According to r²SCAN, monoclinic AgLa2P2O (C2/m) has a total magnetic moment of 0.00 μB per formula unit.